r2SCANh gives Li2HgS2 (I4/mmm) a computed energy band gap of 3.57 eV.

DFT-LDA gives tetragonal CoGeOS (P4/nmm, No. 129) a computed energy band gap of 0.00 eV.